DFT results

Task: estimate the DFT-HSE06 result for LaAuO3 (Ama2).
Answer: volume of the conventional unit cell 301.8 Å³ and number of formula units Z 4

Task: estimate the DFT-r2SCAN result for NiPd2Be3 (P4/mmm, tetragonal).
Answer: volume of the conventional unit cell 61.92 Å³ and number of formula units Z 1